Computed values

[r2SCAN+rVV10] Pt2Te3Se [C2/m]: ε_2^inter(3 eV) = 12, ε_2^inter(5 eV) = 6.8